Calculated properties

| Formula | Space group | Functional | γ [mJ/(mol K²)] |
|---|---|---|---|
| Pt3V | Pm-3m, No. 221 | PBEsol+DMFT | 42.56 |